- KTaO3 (Pm-3m): r²SCANh magnetic moment per formula unit 0.00 μB
- Al<sub>4</sub>Bi<sub>3</sub>As (P-43m, no. 215): r²SCAN+rVV10 total magnetic moment 0.00 μB per formula unit
- MoP<sub>2</sub>O<sub>7</sub> (P2<sub>1</sub>, no. 4): r²SCAN+U net magnetic moment 2.0 μB per formula unit
- SrCa3CdF10 (Cm): r²SCAN+rVV10 total spin moment 0.00 μB/formula unit
- BaCaPb (Pnma, no. 62): r²SCAN+rVV10 total magnetization per formula unit 0.00 μB
- SnNbSe<sub>4</sub> (P-1, no. 2): r²SCAN+rVV10 net moment 0.00 μB/formula unit
- η-Mn<sub>3</sub>N<sub>2</sub>: HSEsol (remark: not the ground state) total magnetic moment 11.71 μB per formula unit
- KCu4S3 (P4/mmm): DFT-r2SCAN total spin moment 0.00 μB/formula unit
- MgZnScAlS<sub>5</sub> (P3m1, no. 156): optB86b-vdW total spin moment 0.00 μB/formula unit
- TaRuFe<sub>4</sub> (F-43m, no. 216): DFT-PBEsol (remark: doubtful) total spin moment per formula unit 5.86 μB
- inverse Heusler Fe2CoSi (F-43m): r²SCAN+D4 total magnetic moment 5.19 μB per formula unit
- YInHfTe<sub>5</sub> (P-3, no. 147): r²SCAN+rVV10 net magnetic moment 0.00 μB per formula unit
- ScOF (P213): DFT-r2SCAN magnetic moment 0.00 μB per formula unit
- CoNi<sub>5</sub> (C2/m, no. 12): DFT (LDA) total magnetization per formula unit 4.60 μB
- CoNi2Cl5Br (Cm): vdW-DF2 (remark: another spin order may be lower) magnetic moment 7.00 μB per formula unit
- CeZrAs4 (Pmn21): DFT-r2SCAN total spin moment 0.00 μB/formula unit